{"compound": "Na₆TiI₈", "space_group": "#166", "method": "r2SCAN+U+rVV10", "nearest neighbours (Ti–I) [Å]": 2.99, "nearest neighbours (Na–I) [Å]": 3.17}
{"compound": "In2GaCrCl6", "space_group": "R-3", "method": "r2SCAN+U+rVV10", "nearest neighbours (Cr–Cl) [Å]": 2.36, "nearest neighbours (Ga–Cl) [Å]": 2.91, "nearest neighbours (In–Cl) [Å]": 3.12}
{"compound": "BaZrGe₃O₉", "space_group": "#188", "method": "r²SCAN", "nearest neighbours (Ge–O) [Å]": 1.73, "nearest neighbours (Zr–O) [Å]": 2.09, "nearest neighbours (Ba–O) [Å]": 2.81}
{"compound": "CrF3·3H2O", "space_group": "R3m", "method": "r2SCAN+U+rVV10", "nearest neighbours (O–H) [Å]": 0.99, "nearest neighbours (H–F) [Å]": 1.61, "nearest neighbours (Cr–F) [Å]": 1.90}
{"compound": "Co₅RhPt₆", "space_group": "#71", "method": "r²SCAN", "nearest neighbours (Co–Pt) [Å]": 2.63, "nearest neighbours (Co–Rh) [Å]": 2.67}
{"compound": "FeAl₂S₄ (iron thioaluminate)", "space_group": "#82", "method": "r²SCAN", "nearest neighbours (Al–S) [Å]": 2.26, "nearest neighbours (Fe–S) [Å]": 2.35}
{"compound": "C₁₄H₁₉NO", "space_group": "#4", "method": "r2SCAN+rVV10", "nearest neighbours (C–H) [Å]": 1.08, "nearest neighbours (C–O) [Å]": 1.22, "nearest neighbours (C–N) [Å]": 1.34, "nearest neighbours (C–C) [Å]": 1.39}
{"compound": "Fe₃Co₅", "space_group": "#38", "method": "r²SCAN", "nearest neighbours (Co–Co) [Å]": 2.43, "nearest neighbours (Fe–Co) [Å]": 2.43}
{"compound": "InNF", "space_group": "#12", "method": "r2SCAN+rVV10", "nearest neighbours (N–N) [Å]": 1.09, "nearest neighbours (In–F) [Å]": 2.28}
{"compound": "Na₄ErY₃Se₈", "space_group": "#166", "method": "r2SCAN+rVV10", "nearest neighbours (Er–Se) [Å]": 2.84, "nearest neighbours (Y–Se) [Å]": 2.86, "nearest neighbours (Na–Se) [Å]": 2.99}
{"compound": "Ca₈Bi₅Te", "space_group": "#82", "method": "r2SCAN+rVV10", "nearest neighbours (Ca–Bi) [Å]": 3.20, "nearest neighbours (Ca–Te) [Å]": 3.21}
{"compound": "VCr₂C₂", "space_group": "#63", "method": "r²SCAN", "nearest neighbours (V–C) [Å]": 1.97, "nearest neighbours (Cr–C) [Å]": 2.05}
{"compound": "Cu₃V₄S₈", "space_group": "#8", "method": "r²SCAN", "nearest neighbours (Cu–S) [Å]": 2.20, "nearest neighbours (V–S) [Å]": 2.32}
{"compound": "Sc₆AlP₂Se₃", "space_group": "#12", "method": "r²SCAN", "nearest neighbours (Sc–P) [Å]": 2.61, "nearest neighbours (Sc–Se) [Å]": 2.70, "nearest neighbours (Sc–Al) [Å]": 2.74}
{"compound": "AgPuO4", "space_group": "C2/m", "method": "r2SCAN+U", "nearest neighbours (Pu–O) [Å]": 1.84, "nearest neighbours (Ag–O) [Å]": 2.09}
{"compound": "CsPdCl₃", "space_group": "#221", "method": "r2SCAN+rVV10", "nearest neighbours (Pd–Cl) [Å]": 2.50, "nearest neighbours (Cs–Cl) [Å]": 3.53}
{"compound": "Ba₂LaSbO₆", "space_group": "#201", "method": "r²SCAN", "nearest neighbours (Sb–O) [Å]": 1.99, "nearest neighbours (La–O) [Å]": 2.36, "nearest neighbours (Ba–O) [Å]": 2.86}
{"compound": "Mg3Al8", "space_group": "C2/m", "method": "r²SCAN", "nearest neighbours (Al–Al) [Å]": 2.87, "nearest neighbours (Mg–Al) [Å]": 2.88}
{"compound": "Cs₃La₃ZrSe₈", "space_group": "#166", "method": "r2SCAN+rVV10", "nearest neighbours (Zr–Se) [Å]": 2.74, "nearest neighbours (La–Se) [Å]": 2.98, "nearest neighbours (Cs–Se) [Å]": 3.59}
{"compound": "BiAl₂Se₄", "space_group": "#126", "method": "r2SCAN+rVV10", "nearest neighbours (Al–Se) [Å]": 2.40, "nearest neighbours (Bi–Se) [Å]": 2.96}
{"compound": "LaNiZn2Ga", "space_group": "P4/mmm", "method": "r²SCAN", "nearest neighbours (Ni–Ga) [Å]": 2.27, "nearest neighbours (Ni–Zn) [Å]": 2.30, "nearest neighbours (La–Zn) [Å]": 3.23}
{"compound": "Nb₂Pt₂InAl", "space_group": "#6", "method": "r²SCAN", "nearest neighbours (Nb–Pt) [Å]": 2.57, "nearest neighbours (Pt–Al) [Å]": 2.58, "nearest neighbours (Pt–In) [Å]": 2.67}
{"compound": "C₆H₆N₂O₈U", "space_group": "#7", "method": "r2SCAN+rVV10", "nearest neighbours (O–H) [Å]": 0.98, "nearest neighbours (C–H) [Å]": 1.08, "nearest neighbours (C–O) [Å]": 1.22, "nearest neighbours (C–N) [Å]": 1.33, "nearest neighbours (U–O) [Å]": 1.77}
{"compound": "K₄TeO₅", "space_group": "#79", "method": "r²SCAN", "nearest neighbours (Te–O) [Å]": 1.86, "nearest neighbours (K–O) [Å]": 2.61}